[r2SCAN+rVV10 with HSE06 band edges] SrMg2As2 (P-3m1, No. 164), As self-interstitial (remark: further charges may be stable): (3+/2+) thermodynamic transition level above the valence band edge = 0.22 eV, (3+/2+) thermodynamic transition level below the conduction band edge = 1.73 eV, (2+/+) thermodynamic transition level above the valence band edge = 0.41 eV, (2+/+) thermodynamic transition level below the conduction band edge = 1.54 eV, (+/0) thermodynamic transition level above the valence band edge = 0.96 eV, (+/0) thermodynamic transition level below the conduction band edge = 1.00 eV
[r2SCAN with HSE06 band edges] BaZn3Sn4O12 (Im-3, No. 204), Al incorporated on the Zn sublattice (remark: further charges may be stable): (+/0) thermodynamic transition level above the valence band edge = 2.95 eV, (+/0) thermodynamic transition level below the conduction band edge = 0.01 eV
[r2SCAN with HSE06 band edges] barylite-1O (BaBe2Si2O7), Si on the Be site (remark: further charges may be stable): (2+/0) thermodynamic transition level above the valence band edge = 5.22 eV, (2+/0) thermodynamic transition level below the conduction band edge = 2.42 eV, (0/2-) thermodynamic transition level above the valence band edge = 6.60 eV, (0/2-) thermodynamic transition level below the conduction band edge = 1.04 eV
[r²SCAN] AgPdSe4 (P2/m): D(EF) = 0.43 per eV per atom
[r²SCAN] Mn2Pd2PtCu2 (C2/m, No. 12): D(EF) = 0.43 per eV per atom
[r2SCAN+rVV10] Ag(100) (Fm-3m)/SiC2N4(100) (Pn-3m) junction: shortest interatomic distance across the interface = 2.27 angstrom, interface dipole = -2.30 eV
[HSE] CaF2 (Fm-3m, No. 225), complex of La incorporated on the Ca sublattice and La incorporated on the Ca sublattice: net spin moment at charge +2 = 0 Bohr magnetons, net spin moment at charge +1 = 1 Bohr magnetons
[GGA-PBEsol] InAl2P3 (I-4m2, No. 119), at 8 GPa: lowest optical phonon frequency at Γ (imaginary shown as negative) = 70.08 1/cm, average κL at 300 K = 21.08 W m-1 K-1, lattice thermal conductivity κ⊥ (normal to c) at 300 K = 24.82 W m-1 K-1, mean phonon thermal conductivity κph at 300 K, excluding phonon-isotope scattering = 21.12 W m-1 K-1